tetragonal Ni<sub>12</sub>IrGe<sub>3</sub> (space group P4/mmm, No. 123) was studied in DFT (r2SCAN), where its size of the spin moment per iridium atom with spin-orbit interaction included equals 0.75 μ_B and its total spin moment M<sub>spin</sub> with spin–orbit coupling (SOC) equals 4.16 μB per formula unit.
Within DFT (r2SCAN), cubic MnFePtAl (space group F-43m, No. 216) is found to have a size of the spin moment per iron atom with spin-orbit interaction included of 2.34 μ_B, a size of the spin moment per platinum atom with spin-orbit interaction included of 0.15 μ_B and a total spin moment M<sub>spin</sub> with spin–orbit coupling (SOC) of 4.00 μB per formula unit.
Within DFT (r2SCAN), hexagonal Hf<sub>3</sub>Rh<sub>2</sub>IrGa<sub>3</sub> (space group P-62m, No. 189) is found to have a size of the spin moment per iridium atom with spin-orbit interaction included of 0.21 μ_B.
Within DFT (r2SCAN), monoclinic Li<sub>3</sub>Bi<sub>2</sub>PuS<sub>6</sub> (space group C2/m, No. 12) is found to have a size of the spin moment per plutonium atom with spin-orbit interaction included of 4.55 μ_B.
ZrTiPdAu (space group P4mm) was studied in DFT (r2SCAN), where its size of the spin moment per titanium atom with spin-orbit interaction included equals 0.35 μ_B.
Within DFT (r2SCAN), tetragonal HfTiPd<sub>6</sub> (space group P4/mmm, No. 123) is found to have a size of the spin moment per titanium atom with spin-orbit interaction included of 0.27 μ_B.
Within DFT (r2SCAN), tetragonal Ti<sub>8</sub>PdSi<sub>2</sub>Bi<sub>4</sub> (space group I-42m, No. 121) is found to have a size of the spin moment per titanium atom with spin-orbit interaction included of 0.45 μ_B.
tetragonal Tl<sub>2</sub>VF<sub>4</sub> (space group I4/mmm, No. 139) was studied in r2SCAN+U, where its size of the spin moment per vanadium atom with spin-orbit interaction included equals 2.24 μ_B.
orthorhombic FrVO(PO<sub>4</sub>) (space group P2<sub>1</sub>2<sub>1</sub>2<sub>1</sub>, No. 19) was studied in r2SCAN+U, where its size of the spin moment per vanadium atom with spin-orbit interaction included equals 0.71 μ_B and its total spin moment M<sub>spin</sub> with spin–orbit coupling (SOC) equals 1.00 μB per formula unit.
tetragonal Fe<sub>4</sub>CoPtSi<sub>2</sub> (space group P-4m2, No. 115) was studied in DFT (r2SCAN), where its size of the spin moment per cobalt atom with spin-orbit interaction included equals 1.41 μ_B, its size of the spin moment per platinum atom with spin-orbit interaction included equals 0.22 μ_B and its total spin moment M<sub>spin</sub> with spin–orbit coupling (SOC) equals 11.00 μB per formula unit.
Within DFT (r2SCAN), rhombohedral Pa<sub>4</sub>VO<sub>10</sub> (space group R-3m, No. 166) is found to have a size of the spin moment per vanadium atom with spin-orbit interaction included of 1.72 μ_B and a total spin moment M<sub>spin</sub> with spin–orbit coupling (SOC) of 0.66 μB per formula unit.
trigonal CaYPuO<sub>6</sub> (space group P-31c, No. 163) was studied in r2SCAN+U, where its size of the spin moment per plutonium atom with spin-orbit interaction included equals 1.12 μ_B and its total spin moment M<sub>spin</sub> with spin–orbit coupling (SOC) equals 0.96 μB per formula unit.
Within r2SCAN+rVV10, monoclinic Tl<sub>3</sub>ScPu<sub>2</sub>Te<sub>6</sub> (space group C2/m, No. 12) is found to have a size of the spin moment per plutonium atom with spin-orbit interaction included of 4.78 μ_B.
hexagonal Ta<sub>2</sub>Co<sub>3</sub>P (space group P6<sub>3</sub>/mmc, No. 194) was studied in DFT (r2SCAN), where its size of the spin moment per cobalt atom with spin-orbit interaction included equals 0.15 μ_B and its total spin moment M<sub>spin</sub> with spin–orbit coupling (SOC) equals 0.74 μB per formula unit.
Within DFT (r2SCAN), Ti2Ta2Co (space group I4/mmm) is found to have a size of the spin moment per titanium atom with spin-orbit interaction included of 0.26 μ_B and a size of the spin moment per cobalt atom with spin-orbit interaction included of 1.35 μ_B.
hexagonal PaFeNiH<sub>6</sub> (space group P-6m2, No. 187) was studied in DFT (r2SCAN), where its size of the spin moment per protactinium atom with spin-orbit interaction included equals 0.57 μ_B, its size of the spin moment per iron atom with spin-orbit interaction included equals 1.45 μ_B and its total spin moment M<sub>spin</sub> with spin–orbit coupling (SOC) equals 0.55 μB per formula unit.
monoclinic Fr<sub>4</sub>AmO<sub>4</sub> (space group C2/m, No. 12) was studied in r2SCAN+rVV10, where its size of the spin moment per americium atom with spin-orbit interaction included equals 4.40 μ_B and its total spin moment M<sub>spin</sub> with spin–orbit coupling (SOC) equals 4.84 μB per formula unit.
orthorhombic SrGa<sub>3</sub>CmO<sub>7</sub> (space group Cmm2, No. 35) was studied in DFT (r2SCAN), where its Cm spin moment magnitude (with SOC) equals 6.27 μ_B.
Within r2SCAN+rVV10, monoclinic PuCI (space group C2/m, No. 12) is found to have a size of the spin moment per plutonium atom with spin-orbit interaction included of 4.03 μ_B.
Within r2SCAN+rVV10, monoclinic CsPbPdCl<sub>6</sub> (space group C2, No. 5) is found to have a size of the spin moment per palladium atom with spin-orbit interaction included of 0.53 μ_B and a total spin moment M<sub>spin</sub> with spin–orbit coupling (SOC) of 1.00 μB per formula unit.
Fe6NiPt12 (space group R-3) was studied in DFT (r2SCAN), where its size of the spin moment per iron atom with spin-orbit interaction included equals 3.37 μ_B, its size of the spin moment per nickel atom with spin-orbit interaction included equals 0.90 μ_B, its size of the spin moment per platinum atom with spin-orbit interaction included equals 0.38 μ_B and its total spin moment M<sub>spin</sub> with spin–orbit coupling (SOC) equals 24.85 μB per formula unit.
Within r2SCAN+U, Hf2MoO6 (space group P-1) is found to have a size of the spin moment per molybdenum atom with spin-orbit interaction included of 1.15 μ_B and a total spin moment M<sub>spin</sub> with spin–orbit coupling (SOC) of 2.00 μB per formula unit.
monoclinic K<sub>2</sub>CdUTe<sub>4</sub> (space group P2/m, No. 10) was studied in r2SCAN+rVV10, where its size of the spin moment per uranium atom with spin-orbit interaction included equals 2.09 μ_B and its total spin moment M<sub>spin</sub> with spin–orbit coupling (SOC) equals 1.93 μB per formula unit.
Within DFT (r2SCAN), La2RhPt3Ge4 (space group P-4m2) is found to have a size of the spin moment per rhodium atom with spin-orbit interaction included of 0.10 μ_B, a size of the spin moment per platinum atom with spin-orbit interaction included of 0.01 μ_B and a total spin moment M<sub>spin</sub> with spin–orbit coupling (SOC) of 0.15 μB per formula unit.